Compound; Space group; Functional; Result
IrTaBa2O6; P4/mmm, tetragonal; DFT-PBEsol; volume of the unit cell (Z = 1) 132.8 Å³
TaTiC2; P-3m1, trigonal; DFT (r2SCAN); "unit cell volume 127.9 Å³; number of formula units Z 3"
Hg4Se2STe; Pm; PBE0; "volume of the unit cell 239.4 Å³; number of formula units Z 1; volume per atom 29.93 Å³"
ZnCdK4Ge2; C2/m, monoclinic; DFT (r2SCAN); "volume of the conventional unit cell (16 atoms) 516.5 Å³; volume per atom 32.28 Å³"
LaYSc2O6; Pm; DFT-PBE; "cell volume V 138.6 Å³; number of atoms in the cell 10"
YbDy; R-3m, rhombohedral; DFT (r2SCAN); "unit cell volume (hexagonal axes, 6 atoms) 193.7 Å³; volume per atom 32.28 Å³"
ScBN2; P-6m2; rVV10; "volume of the conventional unit cell 59.28 Å³; number of formula units Z 1; volume per atom 14.82 Å³"
CrMn7O8; P4_2/mmc, tetragonal; r²SCAN+U; "unit cell volume 416.3 Å³; number of atoms in the cell 32"
MgSnO2; Aem2, orthorhombic; rev-vdW-DF2; "cell volume V 213.5 Å³; number of formula units Z 4"
As3SbSe2Te4; R3m, rhombohedral; r²SCAN+D3(BJ); conventional cell volume (hexagonal axes, 30 atoms) 811.9 Å³
Ni4TiSc; F-43m, cubic; DFT (r2SCAN); "cell volume 307.4 Å³; number of formula units Z 4"
MgCdB4; Pmmm; SevenNet-0 (machine-learned potential); "volume of the unit cell 62.53 Å³; number of atoms in the cell 6"
Sc2Pr2SrO7; Cmc2_1, orthorhombic; r²SCAN+rVV10; "cell volume V (Z = 4) 667.7 Å³; volume per atom 13.91 Å³"
InLiH4; I-4, tetragonal; DFT (r2SCAN); "cell volume (12 atoms) 208.7 Å³; volume per atom 17.39 Å³"
V2W2Ge3Si5; P4mm, tetragonal; DFT (r2SCAN); unit cell volume (12 atoms) 163.7 Å³
tetragonal WMgSr2O6; -; LDA+U; "unit cell volume 236.9 Å³; number of formula units Z 2; volume per atom 11.85 Å³"
Co4UB; P6/mmm, hexagonal; DFT (r2SCAN); "unit-cell volume 143.4 Å³; number of atoms in the cell 12"
SnCuBaP; P4/nmm, tetragonal; r²SCAN+rVV10; "cell volume 201.3 Å³; number of atoms in the cell 8"
Ca4SrBaP2Sb2; I4mm, tetragonal; LAK; "conventional cell volume 752.2 Å³; number of formula units Z 2"
ZrSi3CGe3; R3m, rhombohedral; r²SCAN+SOC; "unit cell volume (hexagonal axes, 24 atoms) 477.1 Å³; volume per atom 19.88 Å³"
Pd3Hf2Si4; P-3m1, trigonal; PET-OMat-S (machine-learned potential); "conventional cell volume 162.9 Å³; number of formula units Z 1"
ZnAg2Y8; C2/m, monoclinic; DFT (r2SCAN); "unit-cell volume 614.5 Å³; number of formula units Z 2"
K2Mn(SeO3)2; R-3m; DFT (r2SCAN); unit cell volume (hexagonal axes, Z = 3) 507.9 Å³
CPb3; P-4m2, tetragonal; PET-MAD-S 1.6 (machine-learned potential); "unit-cell volume (Z = 1) 110.8 Å³; volume per atom 27.69 Å³"
Rh3AsSe7; R3, rhombohedral; r²SCAN+rVV10; unit cell volume (hexagonal axes, Z = 3) 637.2 Å³
CuYO2; P2_1/m, monoclinic; r²SCAN+U; "volume of the conventional unit cell (Z = 20) 1244 Å³; volume per atom 15.55 Å³"
Mg3N2; P6_3/mmc, hexagonal; DFT (LDA); "volume of the conventional unit cell 124.1 Å³; number of atoms in the cell 10; volume per atom 12.41 Å³"
CuCoTi2; P4/mmm, tetragonal; DFT-PBE; "unit cell volume 55.59 Å³; number of atoms in the cell 4; volume per atom 13.90 Å³"
InB3P2As2; Amm2; DFT (LDA); "unit cell volume (16 atoms) 249.6 Å³; volume per atom 15.60 Å³"
Zn3K2O4; C2/c, monoclinic; DFT (r2SCAN); "unit cell volume 522.0 Å³; number of atoms in the cell 36; volume per atom 14.50 Å³"
BiF3; Cmcm; BEEF-vdW; "volume of the unit cell 233.3 Å³; number of formula units Z 4"
hcp Cu; P63/mmc; PET-OMAD-S (machine-learned potential); "cell volume V (2 atoms) 22.67 Å³; volume per atom 11.34 Å³"